Computed values

MgHfZrAg (No. 99) / DFT (r2SCAN) / modulus of rigidity (G) 46.6 GPa / modulus of elasticity in tension 118 GPa / Poisson ratio 0.26 / volumetric mass density 7.95 g/cm^3 / bulk modulus (K) 82.1 GPa / universal anisotropy factor A_U 0.99
In3Sb2(10-10) surface (No. 164), 17.0 Å thick / hybrid DFT (HSE06) (remark: doubtful) / E_vac − E_F 4.13 eV
As2SO6 (No. 18), V_As / r2SCAN+rVV10 with HSE06 band edges (remark: further charges may be stable) / zero-phonon line for electron capture in charge state -2 2.75 eV / reorganization energy for electron capture by the q = -2 defect 1.51 eV / ⟨ħω⟩ (e⁻ capture, initial q = -2) 53 meV / configuration-coordinate crossing-point barrier for electron capture by the -2 charge state 0.25 eV / PL band maximum ħω_max for radiative capture of a CBM electron in charge state -2 1.24 eV / spectral width of the emission at T = 300 K (e⁻ capture, initial q = -2) 0.76 eV
Fm-3m Al(100) on Immm K2PtS2(011), fit 2 / r2SCAN+rVV10 (remark: this method failed a lab check: work of separation) / work of separation W_sep 0.436 J/m2
ordered Hf0.75Ti0.25O2 (No. 2), Ti_i / r2SCAN with HSE06 band edges (remark: further charges may be stable) / number of singly occupied orbitals in the +4 charge state 0.00 / number of singly occupied orbitals in the +3 charge state 1 / number of singly occupied orbitals in the +2 charge state 0.00
Fr5AuBr4 (No. 69), S_Br (site 2 of 2), substituted fraction x = 1/12 / DFT (r2SCAN) / substitution energy E_sub 3.08 eV
C10H10B2N4 (No. 11) / r2SCAN+rVV10 / energy separation ΔE to the next valence band 0.00 eV
Ta3NbC(110) surface (No. 12), 12.5 Å thick / HSE12s / DOS within ~0.2 eV of E_F 0.628 states/eV per atom
Pt2MoO7 (No. 14) / DFT (r2SCAN) / volumetric mass density 9.01 g/cm^3 / E_hull (compound itself excluded from the hull) 38 meV/atom / cohesive energy 4.83 eV atom⁻¹
V2O4(OH) (No. 12) / r2SCAN+U / hole effective mass along b 1.2 m0 / m_h* (2° from a) 3.9 m0 / m* of holes at 2° from the normal to (001) 34 m0
AlP0.125As0.875/Cd0.125Zn0.875Se heterojunction, (110) orientation, at the in-plane lattice constant of GaAs / HSE06 + SOC (remark: this method failed a lab check: barrier for electrons) / CBM of Cd0.125Zn0.875Se relative to AlP0.125As0.875 -0.234 eV
ZrSnO3 (No. 148) / hybrid DFT (HSE06) / theoretical direct band gap 4.28 eV / volumetric mass density 4.36 g/cm^3 / E_hull (compound itself excluded from the hull) 114 meV/atom
FeW3(PO4)6 (P1) / r2SCAN+U / formation energy per atom -2.31 eV atom⁻¹
zircon-type yttrium orthovanadate(101) surface, top layer Y, then 2 O, from the bulk band edges / DFT (r2SCAN) / VBM depth below vacuum 6.02 eV
D022 VPt3 (No. 139), uniaxial [001] strain of -3%, laterally clamped / DFT (r2SCAN) / DOS within ~0.2 eV of E_F 0.782 states/eV per atom / average Fermi velocity 3.781 10⁵ m/s / degree of spin polarisation around E_F 45.14 % / largest on-site spin moment 1.215 μ_B / elastic strain energy 17.14 meV/atom / axial stress under uniaxial loading (tensile positive) -12.47 GPa; vs measured: unstrained VPt3 (phase not stated): ordered moment 1 μB (for V, 1.7 K, atomically ordered)
Ba2Ag2SeTeF2 (P4mm), -1.5% biaxial strain in the (100) plane / PET-MAD-S 1.6 (machine-learned potential) / elastic strain energy 3.071 meV/atom / average in-plane stress (tensile positive) -1.394 GPa